Cr2 Gd1 Si2 (I4/mmm, #139), (100) face, 3.8 Å film / PBEsol+DMFT / γ 31.760 mJ/(mol K²)